Computed values

1. La0.1818Si0.1818O0.6364 glass, Ba substituting for La, site average, Fermi energy at the valence-band edge, relative to body-centred cubic barium and double-hcp lanthanum: r2SCAN (remark: the same calculation in HSE06 failed its lab check; a learned potential made the glass) E_f (q = 0) 3.77 eV, E_f (q = -1) 4.26 eV
2. amorphous HfSiO4, P on Si's site, mean over sites, Fermi level at the valence band's top, against black P and Si: r2SCAN (remark: the same calculation in HSE06 failed its lab check; a learned potential made the glass) E_f (q = +1) -0.32 eV, E_f (q = 0) 3.94 eV, E_f (q = -1) 6.40 eV
3. La0.2Al0.2O0.6 glass, H substituting for O, site-averaged, electron reservoir at the VBM and atomic reservoirs of H2 and O2 molecules: HSE06 (remark: this method failed its lab check; a learned potential made the glass) E_f (q = +1) 1.10 eV
4. amorphous La2O3, O vacancy, mean over sites, Fermi level at the valence band's top, against O2 molecules: r2SCAN (remark: the same calculation in HSE06 failed its lab check; a learned potential made the glass) E_f (q = +2) -0.05 eV, E_f (q = +1) 2.75 eV, E_f (q = 0) 6.07 eV, E_f (q = -2) 13.24 eV